Calculations on holes in LaInPO (R-3m) with r2SCAN+SOC yield a S (900 K, doping 1e+18 cm⁻³) of 722 μV/K, a S (900 K, doping 1e+19 cm⁻³) of 523 μV/K, a S (900 K, doping 1e+20 cm⁻³) of 326 μV/K and a S (900 K, doping 1e+21 cm⁻³) of 140 μV/K. Calculations on CaFeTaO5 (No. 15) with r2SCAN+U (remark: elastically unstable) yield an elastic constant C11 of 116 GPa, an elastic constant C12 of 76.7 GPa, an elastic constant C13 of 53.2 GPa, an elastic constant C22 of 237 GPa, an elastic constant C23 of 84.0 GPa and an elastic constant C33 of 222 GPa. With r²SCAN, we obtain for V2RuPd6 (No. 12) a calculated Eg of 0.00 eV. With r²SCAN, we obtain for Li3Pb2US6 (C2/m) a NN Li–S separation of 2.53 Å, a NN U–S separation of 2.63 Å and a NN Pb–S separation of 2.94 Å. Calculations on a bcc Cr(100)/rock-salt SrPo(100) stack with r2SCAN+rVV10 yield a shortest distance across the interface of 2.88 Å and a dipole potential step across the interface of 1.17 eV. Calculations on MnGe(SO4)3 (No. 161) with r2SCAN+U yield a principal component of the electric field gradient at the manganese site of -0.24 ×10²¹ V/m², a Mn-site field-gradient asymmetry parameter of 0.00, a Mn quadrupolar coupling magnitude of 1.90 MHz, a highest Mn NQR frequency of 0.571 MHz, a principal component of the electric field gradient at the germanium site of -1.10 ×10²¹ V/m² and a Ge-site field-gradient asymmetry parameter of 0.00. With r²SCAN, we obtain for NbRhPd2 (I4/mmm) a R at λ = 450 nm of 65 %, a R at λ = 550 nm of 62 %, a R at λ = 633 nm of 62 % and a R at λ = 650 nm of 61 %. With HSE06, we obtain for UFe5Sn (No. 62) a calculated Eg of 0.00 eV. Calculations on Ti4AgAl5 (No. 123) ([001] axis strained uniaxially by +2.4%) with vdW-DF3-opt1 yield a volume of 16.1 Å³ per atom. Calculations on Ag3Bi3SnS8 (No. 166) with r²SCAN yield a ⟨q_Bader⟩(Ag) of 0.51 e, a ⟨q_Bader⟩(Bi) of 1.33 e, a ⟨q_Bader⟩(Sn) of 1.68 e and a ⟨q_Bader⟩(S) of -0.90 e. Calculations on skutterudite iridium triarsenide with r²SCAN (remark: without LO-TO splitting) yield a highest optical phonon frequency at Γ of 289 cm^-1. With r2SCAN+SOC, we obtain for SrCa2N2 (No. 164) a hole conductivity effective mass (directional harmonic mean) of 1.475 m₀. Calculations on Ta2NiPd6 (Fmmm) with r²SCAN yield a real part of the dielectric constant at a wavelength of 633 nm of 2.6 and an ε2 at 633 nm of 27. With PBEsol, we obtain for the neutral K self-interstitial (K_i) in KLiHgF6 (No. 149) (simulation box of 27 atoms) (remark: doubtful: the average over energy may be far from the value at the Fermi level itself, and can even change the other way) a mean density of states in a window of roughly ±0.4 eV centred on EF of 0.581 states/eV per atom. Calculations on PuGa3 (Pm-3m) with r²SCAN (remark: doubtful) yield a bulk elastic modulus of 87 GPa. With r2SCAN+rVV10, we obtain for Sn4GeSe5 (I4) an E above hull of 54 meV per atom, an E_coh of 3.52 eV/atom, a density of 5.97 g cm⁻³ and an E_form (SOC) of -0.368 eV/atom. With mBEEF, we obtain for La2PtSe (No. 123) a volume of 27.9 Å³ per atom. Calculations on In2CrO6 (No. 121) with PBEsol yield a bulk elastic modulus of 148 GPa. With TM, we obtain for HfSH2 (R3m) a calculated Eg of 0.68 eV. With r2SCAN+SOC, we obtain for Mn2Si2O7 (No. 12) an orbital moment μL of Mn with magnetisation parallel to [3 0 −4] of -0.026 μB. With r2SCAN shifted to the HSE06 gap, we obtain for SrCePuN3 (No. 11) a calculated absorption edge offset above Eg of 0.02 eV, a direct optical absorption onset E_onset at 10 μm⁻¹ of 0.98 eV, an α_dir(589 nm) of 20 per μm and a photovoltaic efficiency limit of a 0.5 μm film from direct optical transitions of 30.0 %. With r²SCAN, we obtain for MnSc3Se6 (No. 146) a DOS at the Fermi level of 0.40 per eV per atom. With r²SCAN, we obtain for the (100) Li2GaRhTi2O8 surface (No. 96) (remark: with the H2O split) a cation-site H2O adsorption energy of -1.22 eV and a ΔΔE_ads(H2O − NH3) at a metal/metalloid ion site of 0.44 eV. With r²SCAN, we obtain for V2Mn7Rh2Ir8 (Immm) a max. atomic moment of 3.50 μB, a saturation magnetisation μ_0M_s of 0.00 T, a modulus of the electron spin polarization P(EF) of 0.00 % and a ferromagnetic stabilization energy relative to the lowest competing magnetic order of -209 meV per magnetic atom.